First-principles data

GGA-PBEsol gives hexagonal TiHfSi in P63/mmc a volume of the conventional unit cell of 97.37 Å³, a number of atoms in the cell of 6 and a volume per atom of 16.23 Å³. r2SCAN+U predicts that tetragonal Ti2RuO6 in P42/mnm has a cell volume V of 190.1 Å³, a number of atoms in the cell of 18 and a volume per atom of 10.56 Å³. MACE-MPA-0+D3(BJ) (machine-learned potential) gives monoclinic Si3GeC2O4 in C2 a volume of the unit cell (20 atoms) of 243.8 Å³ and a volume per atom of 12.19 Å³. r²SCAN predicts that tetragonal Th4Pt4CdPb in P4/m has a unit-cell volume (10 atoms) of 243.2 Å³. r²SCAN gives orthorhombic Sb2O3 in Pccn a cell volume of 342.4 Å³ and a number of atoms in the cell of 20. TPSS predicts that wurtzite SiGe in P63mc has a cell volume of 87.31 Å³ and a number of formula units Z of 2. MS-B86bl gives orthorhombic BaSrHgSb2 in Cmc21 a cell volume V of 721.8 Å³ and a number of formula units Z of 4. GGA-PBE gives orthorhombic ZrVSiGe in Pmm2 a conventional cell volume of 132.6 Å³, a number of formula units Z of 2 and a volume per atom of 16.58 Å³. r2SCANh predicts that BaPd2S4 in P21/m has a cell volume of 313.5 Å³ and a number of formula units Z of 2. Stillinger-Weber (force field) gives trigonal HgZn3S3Se in P3m1 a unit cell volume of 173.3 Å³ and a number of formula units Z of 1. BLYP predicts that tetragonal KCdP in P4/nmm has a unit cell volume (Z = 2) of 168.8 Å³. revPBE gives schreibersite (Fe3P) a unit-cell volume (Z = 8) of 365.8 Å³ and a volume per atom of 11.43 Å³.